Computed values

| Formula | Symmetry | System | Functional | Result |
|---|---|---|---|---|
| Sr2Os3B5 | C2 | - | PBE | energy of formation -0.31 eV/atom |
| ScCoNiH6 | P-6m2 | - | r2SCAN | density 4.57 g/cm³; cohesive energy 3.29 eV/atom; states at Fermi level 0.31 per eV per atom |
| K4CdBi2 | R-3m | temperature: 300 | Boltzmann equation in PET-MAD, on a structure that the potential relaxed and DFT didn't | share of the lattice thermal conductivity that is tunnelling between modes at 300 K by the Boltzmann equation in a learned potential 9 %; share of the heat-carrying phonons' scattering that is by four-phonon collisions at 300 K by the Boltzmann equation in a learned potential 13 %; free path beyond which half of the heat is carried at 300 K by the Boltzmann equation in a learned potential 14.9 nm |
| NaAsF6 | Fm-3m | - | r2SCAN, of the electrons alone, at long wavelengths | refractive index 1.304; birefringence 0.000 |
| Ti2Nb3S2 | I4/mmm | - | r2SCAN | root-mean-square Fermi velocity 4.60 10⁵ m/s; ratio of the highest to the lowest plasma frequency 5.05 |
| KBePO4 | Pna21 | - | r2SCAN | density 2.72 g/cm³; energy above competing phases -86 meV/atom; cohesive energy 5.46 eV/atom |
| BaBi3 | Pm-3m | - | r2SCAN | energy of formation -0.53 eV/atom |
| Cu3MoCl6 | P31m | - | r2SCAN+U+rVV10 | energy of formation -0.80 eV/atom |